DFT results

TaPbSe2 (P-6m2) by PBE -> volume of the conventional unit cell 99.77 Å³, number of formula units Z 1, volume per atom 24.94 Å³
W2NbGe2Si4 (Fmm2) by SevenNet-0 (machine-learned potential) -> unit-cell volume 530.7 Å³, number of atoms in the cell 36
A15 V3Sn (Pm-3n) by HSE06+D3 -> conventional cell volume 123.0 Å³, number of formula units Z 2, volume per atom 15.37 Å³
NbCo6Ni5 (Cmmm) by SevenNet-l3i5 (machine-learned potential) -> volume of the unit cell (Z = 2) 274.8 Å³
Ti4NbAl3 (P4/mmm) by r2SCAN -> unit-cell volume 131.0 Å³, number of atoms in the cell 8, volume per atom 16.38 Å³
LuRuH4 (Ama2) by r2SCAN -> unit cell volume 203.5 Å³, number of atoms in the cell 24
Ba5O(AsO4)3 (P63/m) by r2SCAN -> unit-cell volume 753.1 Å³, number of atoms in the cell 42
Ca2Rh4CuSb3 (P-4m2) by r2SCAN -> volume of the conventional unit cell (Z = 1) 199.6 Å³
K4Sr2SnAs4 (P63cm) by r²SCAN+rVV10 -> volume of the unit cell (Z = 6) 2150 Å³
SrZn2GaGe (Imm2) by r2SCAN -> conventional cell volume (10 atoms) 201.0 Å³, volume per atom 20.10 Å³
Cu6ZnAl3 (P3m1) by r2SCAN -> cell volume 141.1 Å³, number of formula units Z 1
BiAlO3 (P4mm) by MACE-MPA-0 (machine-learned potential) -> unit cell volume 61.88 Å³, number of atoms in the cell 5